Formula	Space group	Theory	K0 [GPa]
dicobalt boride (Co2B)	No. 140	r2SCAN	281
MgCu2Ga	No. 194	r2SCAN	97
LaRhPdSb2	No. 129	r2SCAN	112
V2AuC	No. 166	r2SCAN	202